Computed values

Ga2GeO5 (space group Cmcm, no. 63) | r²SCAN | electron effective mass me* along the c direction 0.27 m0 | effective electron mass in the a direction 0.29 m0 | effective electron mass in the b direction 0.30 m0
In3O3N (space group R-3m) | r²SCAN | effective mass of electrons in the (001) plane 0.17 m0 | electron effective mass me* along the c direction 0.16 m0
SrCu2S2 (space group Fddd) | r²SCAN | effective electron mass in the b direction 0.21 m0 | effective electron mass in the a direction 0.24 m0 | electron effective mass me* along the c direction 0.26 m0
Sr3Ge2P4 (space group P21/c, no. 14) | r2SCAN+rVV10 | electron effective mass at 5° from the a axis 0.42 m0 | electron m* at 5° relative to the a–b plane normal 0.65 m0 | effective electron mass in the b direction 3.2 m0
Lu2MgWO6 (space group P1, no. 1) | r2SCAN+U | electron effective mass at 15° from the normal to the bc plane 7.2 m0 | electron m* at 18° relative to the a–b plane normal 11 m0 | effective electron mass along a direction 4° from [010] 32 m0
LiAuGa2S4 (space group I-4, no. 82) | r²SCAN | effective mass of electrons in the (001) plane 0.22 m0 | electron effective mass me* along the c direction 0.24 m0
BaSrCoWO6 (space group R3m, no. 160) | r2SCAN+U | effective mass of electrons in the (001) plane 1.8 m0 | electron effective mass me* along the c direction 2.1 m0
CdBeS2 (space group Pna21, no. 33) | r²SCAN | effective electron mass in the b direction 0.28 m0 | electron effective mass me* along the c direction 0.28 m0 | effective electron mass in the a direction 0.39 m0
RbKRuCl6 (space group P312) | r2SCAN+rVV10 | effective mass of electrons in the (001) plane 18 m0
Cs2KMn2Cl7 (space group I4/mmm) | r2SCAN+U+rVV10 | effective mass of electrons in the (001) plane 1.8 m0 | electron effective mass me* along the c direction 30 m0
Li4Sm3HoSe8 (space group R-3m, no. 166) | r²SCAN | effective mass of electrons in the (001) plane 0.49 m0 | electron effective mass me* along the c direction 0.61 m0
KCu4(PO4)3 (space group P-1, no. 2) | r²SCAN | effective electron mass along a direction 8° from [010] 27 m0
lithium trisilicate (space group Pbcm, no. 57) | r²SCAN | effective electron mass in the b direction 0.53 m0 | effective electron mass in the a direction 0.56 m0 | electron effective mass me* along the c direction 0.58 m0
SrCa2WN4 (space group Pbca) | r²SCAN | effective electron mass in the a direction 0.88 m0 | electron effective mass me* along the c direction 1.6 m0 | effective electron mass in the b direction 3.5 m0
beta-K2SO4-type rubidium tetrabromozincate | r2SCAN+rVV10 | effective electron mass in the b direction 0.36 m0 | effective electron mass in the a direction 0.37 m0 | electron effective mass me* along the c direction 0.40 m0
NaPb2ICl4 (space group C2/m, no. 12) | r2SCAN+rVV10 | effective electron mass in the b direction 0.41 m0 | electron m* at 16° relative to the a–b plane normal 0.51 m0 | electron effective mass at 16° from the a axis 1.4 m0
KCrMo2O8 (space group P-3m1) | r2SCAN+U | effective mass of electrons in the (001) plane 1.6 m0 | electron effective mass me* along the c direction 35 m0
Ca4Fe9O17 (space group P1, no. 1) | r2SCAN+U | effective electron mass in the a direction 1.2 m0
Cu2Mn3V(PO4)6 (space group P1, no. 1) | r2SCAN+U | effective electron mass along a direction 7° from [010] 4.6 m0 | electron effective mass at 20° from the normal to the bc plane 20 m0
Eu2H2IBr (space group P4mm, no. 99) | r2SCAN+rVV10 | effective mass of electrons in the (001) plane 0.46 m0 | electron effective mass me* along the c direction 1.8 m0
K2Na4Fe2O5 (space group P42/mnm, no. 136) | r2SCAN+U | effective mass of electrons in the (001) plane 0.74 m0 | electron effective mass me* along the c direction 0.58 m0
C13H16AgClN2 (space group P-1, no. 2) | r2SCAN+rVV10 | electron effective mass at 17° from [1−10] 4.5 m0 | electron effective mass at 12° from [11−1] 14 m0 | electron mass 20° off the c-axis 17 m0
Eu2Mg(BO3)2 (space group C2/m, no. 12) | r²SCAN | electron effective mass at 23° from [101] 0.86 m0 | effective electron mass in the b direction 0.98 m0 | electron effective mass at 2° from [10−1] 1.4 m0
SrAm2(PO4)2 (space group R-3m, no. 166) | r²SCAN | effective mass of electrons in the (001) plane 0.37 m0 | electron effective mass me* along the c direction 0.48 m0
RbSrScCl6 (space group P-31c) | r2SCAN+rVV10 | effective mass of electrons in the (001) plane 39 m0
GdS2 (space group P21/c) | r²SCAN | electron effective mass me* along the c direction 0.36 m0 | effective electron mass in the b direction 0.37 m0 | effective electron mass in the a direction 0.61 m0
K3PuO4(OH)2·2H2O (space group P21/c, no. 14) | r²SCAN | effective electron mass in the b direction 13 m0 | electron effective mass me* along the c direction 15 m0
RbIn2TiI6 (space group P1) | r2SCAN+U+rVV10 | electron effective mass at 16° from the a axis 5.8 m0 | electron effective mass at 11° from [01−1] 7.9 m0 | electron effective mass at 13° from [111] 17 m0
CsAgSnF6 (space group P312, no. 149) | r²SCAN | effective mass of electrons in the (001) plane 0.62 m0 | electron effective mass me* along the c direction 0.81 m0
USCl3 (space group Imma) | r2SCAN+rVV10 | effective electron mass in the a direction 19 m0 | effective electron mass in the b direction 34 m0 | electron effective mass me* along the c direction 49 m0
IrSbBr6 (space group C2, no. 5) | r2SCAN+rVV10 | electron effective mass at 9° from [101] 0.78 m0 | effective electron mass in the b direction 3.2 m0 | electron effective mass at 7° from [10−1] 3.7 m0
YS2Br2 (space group P-1, no. 2) | r2SCAN+rVV10 | effective electron mass in the a direction 3.7 m0 | electron mass 3° off the c-axis 12 m0